We ran r2SCAN shifted to the HSE06 gap on Na4Pd3O8 (space group #166) and found that its real part of the refractive index at 589 nm with the electric field perpendicular to c is 2.56 and its refractive index along the c axis at 589 nm is 2.24.
We ran r2SCAN+rVV10 shifted to the HSE06 gap on NaYPaS4 (space group #74) and found that its real part of the refractive index for E ∥ a at 589 nm is 2.06, its RI at 589 nm (along b) is 2.39 and its refractive index along the c axis at 589 nm is 2.28.
When AcZnGeI (space group #166) is calculated with r2SCAN+rVV10 shifted to the HSE06 gap, the real part of the refractive index at 589 nm with the electric field perpendicular to c is 4.30 and the refractive index along the c axis at 589 nm is 4.69.
We ran r2SCAN shifted to the HSE06 gap on CaGe4O9 (space group #5) and found that its n (λ = 589 nm, E at 10° to a) is 1.78, its RI at 589 nm (along b) is 1.79 and its principal refractive index at 589 nm (axis nearly normal to the ab plane) is 1.80.
When TlSnBr3 (space group #161) is calculated with r2SCAN+rVV10 shifted to the HSE06 gap, the real part of the refractive index at 589 nm with the electric field perpendicular to c is 2.41 and the refractive index along the c axis at 589 nm is 2.34.
We ran r2SCAN+U+rVV10 shifted to the HSE06 gap on MnFeCl5 (space group C2/c) and found that its RI at 589 nm (along b) is 2.14, its n (λ = 589 nm, E at 10° to a) is 2.24 and its principal refractive index at 589 nm (axis nearly normal to the ab plane) is 2.67.
When Rb2PoCl4 (space group I4/mmm) is calculated with r2SCAN+rVV10 shifted to the HSE06 gap, the real part of the refractive index at 589 nm with the electric field perpendicular to c is 1.98 and the refractive index along the c axis at 589 nm is 1.67.
When Mg3MnO4 (space group #65) is calculated with r2SCAN+U shifted to the HSE06 gap, the real part of the refractive index for E ∥ a at 589 nm is 1.82, the RI at 589 nm (along b) is 1.81 and the refractive index along the c axis at 589 nm is 1.81.
We ran r2SCAN shifted to the HSE06 gap on BaLuGe4N7 (space group #186) and found that its real part of the refractive index at 589 nm with the electric field perpendicular to c is 2.33 and its refractive index along the c axis at 589 nm is 2.36.
Experimentally, (NH4)2Fe(SO4)2·6H2O (P21/c) has a refractive index of 1.49 (at 589 nm). When (NH4)2Fe(SO4)2·6H2O (space group #14) is calculated with r2SCAN+U+rVV10 shifted to the HSE06 gap, the refractive index at 589 nm nearly normal to the bc plane is 1.53, the RI at 589 nm (along b) is 1.54 and the 589 nm refractive index for polarization 5° off the c-axis is 1.55.
When Na2Sb(SO4)F3 (space group #64) is calculated with r2SCAN shifted to the HSE06 gap, the real part of the refractive index for E ∥ a at 589 nm is 1.67, the RI at 589 nm (along b) is 1.58 and the refractive index along the c axis at 589 nm is 1.65.
We ran r2SCAN+rVV10 shifted to the HSE06 gap on C15H15FN2OS (space group #9) and found that its n (λ = 589 nm, E at 4° to a) is 1.58, its RI at 589 nm (along b) is 1.98 and its principal refractive index at 589 nm (axis nearly normal to the ab plane) is 2.14.
We ran r2SCAN+U shifted to the HSE06 gap on SrV2O4 (space group Pmmn) and found that its real part of the refractive index for E ∥ a at 589 nm is 2.39, its RI at 589 nm (along b) is 1.98 and its refractive index along the c axis at 589 nm is 2.09.
We ran r2SCAN+U shifted to the HSE06 gap on RaY2NiO5 (space group Immm) and found that its real part of the refractive index for E ∥ a at 589 nm is 2.06, its RI at 589 nm (along b) is 2.05 and its refractive index along the c axis at 589 nm is 2.09.
We ran r2SCAN+rVV10 shifted to the HSE06 gap on Cs2HoYSe4 (space group P2/m) and found that its refractive index n for 589 nm light polarised normal to (001) is 2.36, its RI at 589 nm (along b) is 2.45 and its real part of the refractive index for E ∥ a at 589 nm is 2.45.
We ran r2SCAN+rVV10 shifted to the HSE06 gap on Sr3Al2P4 (space group Pnnm) and found that its real part of the refractive index for E ∥ a at 589 nm is 3.03, its RI at 589 nm (along b) is 3.03 and its refractive index along the c axis at 589 nm is 3.04.